Task: estimate the r²SCAN+U result for γ-CuMoO4.
Answer: Λ50 (r2SCAN+U phonon BTE, 300 K) 31.3 nm and four-phonon scattering fraction for heat-carrying modes at 300 K from the Boltzmann transport equation with r2SCAN+U 14.1 %

Q: What does r²SCAN+U give for Ni4V2O9 (space group No. 165)?
A: The Λ50 (r2SCAN+U phonon BTE, 300 K) is 40.1 nm and the four-phonon scattering fraction for heat-carrying modes at 300 K from the Boltzmann transport equation with r2SCAN+U is 9.5 %.